{"compound": "NaB3O5 (sodium triborate)", "space_group": "No. 5", "method": "HSE", "net moment [μB/atom]": 0.00}
{"compound": "AlAs (aluminum arsenide)", "method": "GW (G0W0 from PBE)", "calculated smallest direct gap [eV]": 2.709, "measured": "smallest direct gap 3.03 eV (zinc blende, 300 K)"}
{"compound": "monoclinic GaAlO3", "space_group": "C2/m", "system": "(100) surface, 17.3 Å film", "method": "HSE06@PBE", "surface ionization energy [eV]": 8.10}
{"compound": "KFeO2 (potassium ferrite)", "space_group": "No. 146", "method": "r2SCAN+U", "density [g/cm³]": 2.90, "energy above competing phases [meV/atom]": 81}
{"compound": "Cr3BO6", "space_group": "Pnma", "method": "r2SCAN+U", "density [g/cm³]": 4.74, "energy above competing phases [meV/atom]": 21}
{"compound": "Cs2SnCdCl6", "space_group": "P4/mmm", "system": "on the lattice of Cs2SnGeCl6", "method": "LDA", "lowest optical phonon at the zone centre (negative if imaginary) [cm⁻¹]": 33.77}
{"compound": "Cs3InP2", "space_group": "No. 72", "method": "r2SCAN+rVV10", "density [g/cm³]": 4.30, "energy above competing phases [meV/atom]": -8, "cohesive energy [eV/atom]": 2.55}
{"compound": "YSc2N3", "space_group": "No. 63", "method": "GGA-PBE", "lattice constant a [Å]": 11.49, "lattice constant b [Å]": 6.596, "lattice constant c [Å]": 4.678, "density [g/cm³]": 4.138, "mean distance to the nearest neighbour [Å]": 2.164, "mean distance from Sc to its 5 nearest neighbours [Å]": 2.226}
{"compound": "Cs3MgBr5", "space_group": "No. 140", "method": "r²SCAN", "energy of formation [eV/atom]": -1.96}
{"compound": "ordered K0.5Na0.5GaH3", "space_group": "No. 163", "method": "r²SCAN", "volume [Å³/atom]": 16.4}
{"compound": "NbTa2O6", "space_group": "P-3m1", "system": "(10-10) surface, 12.6 Å film", "method": "GGA-PBE", "work function [eV]": 4.16}
{"compound": "(11-20)-oriented BaPtP surface", "space_group": "No. 187", "method": "r²SCAN", "work function [eV]": 2.95}
{"compound": "Fe2AsSe3", "space_group": "Pm", "method": "r²SCAN", "largest atomic moment [μB]": 1.13, "magnetisation [T]": 0.00, "size of the spin polarisation at Fermi level [%]": 0.0, "lead of parallel spins over the best other order [meV per magnetic atom]": -6}
{"compound": "ordered LiI0.75Cl0.25", "space_group": "No. 221", "method": "GGA-PBE", "remark": "doubtful", "hole mass (harmonic mean over directions) [m_e]": 0.952}
{"compound": "Ag2SiP2", "space_group": "No. 122", "method": "HSE", "net moment [μB/atom]": 0.00}
{"compound": "CdZnS2", "space_group": "Pna21", "method": "r²SCAN", "density [g/cm³]": 4.51, "energy above competing phases [meV/atom]": 6, "cohesive energy [eV/atom]": 3.00}
{"compound": "CdTe (cadmium telluride)", "system": "+1% equibiaxial strain in (001)", "method": "PBE+SOC", "calculated band gap [eV]": 0.42, "measured": "unstrained CdTe (F-43m): band gap 1.45 eV (298 K)"}
{"compound": "inverse spinel nickel manganite", "space_group": "No. 91", "method": "r²SCAN", "density [g/cm³]": 5.30, "energy above competing phases [meV/atom]": -7, "cohesive energy [eV/atom]": 5.05}
{"compound": "ordered InTe0.5Se0.5", "space_group": "No. 160", "system": "atomically thin sheet, 2-layer-thick film", "method": "PBE+D3(BJ)", "cleavage energy [J/m2]": 0.32}
{"compound": "Ti3B4C", "space_group": "No. 194", "method": "r²SCAN", "density [g/cm³]": 4.62, "energy above competing phases [meV/atom]": 9, "cohesive energy [eV/atom]": 6.88, "states at Fermi level [per eV per atom]": 0.12}
{"compound": "Pd3Rh", "space_group": "No. 221", "method": "GGA-PBE", "density of states within about 0.4 eV of the Fermi level [states/eV per atom]": 1.766, "energy of mixing from Pd and Rh in the Fm-3m structure [meV/atom]": 79.00}
{"compound": "ThP", "space_group": "Fm-3m", "method": "r²SCAN", "density [g/cm³]": 8.64, "cohesive energy [eV/atom]": 6.40, "states at Fermi level [per eV per atom]": 0.603, "measured": "density 8.81 g/cm³ (cubic), cohesive energy 6.581 eV per atom (heats of formation)"}
{"compound": "Fe3BN3", "space_group": "P4mm", "method": "r²SCAN", "density [g/cm³]": 5.32, "energy above competing phases [meV/atom]": 426, "cohesive energy [eV/atom]": 4.99, "states at Fermi level [per eV per atom]": 0.24}
{"compound": "Mg5Ni2Mn5O7", "space_group": "No. 123", "method": "r²SCAN", "energy of formation [eV/atom]": -1.98}